{"formula": "Pt(111) on Ta3N5(011) (pseudobrookite structure)", "xc": "r²SCAN+rVV10 with HSE06 band edges", "electron injection barrier [eV]": 0.62}
{"formula": "Pd (110) (Fm3̄m)/LiZnP (110) (F4̄3m) contact", "xc": "r²SCAN+rVV10 with HSE06 band edges", "remark": "this method failed a lab check: a barrier's change between two metals on one substrate", "electron injection barrier [eV]": 1.29, "hole injection barrier [eV]": 0.560}